Calculated properties

When Sr2TiSnO6 (I4/m) is calculated with PET-MAD-S 1.6 (machine-learned potential), the volume of the unit cell is 252.0 Å³ and the number of atoms in the cell is 20.